- 2D heterostructure BiOBr/GaS: r2SCAN+rVV10 with HSE06 band edges (remark: this method failed a lab check: barrier for holes) valence band discontinuity ΔEv (positive if higher in GaS) 1.112 eV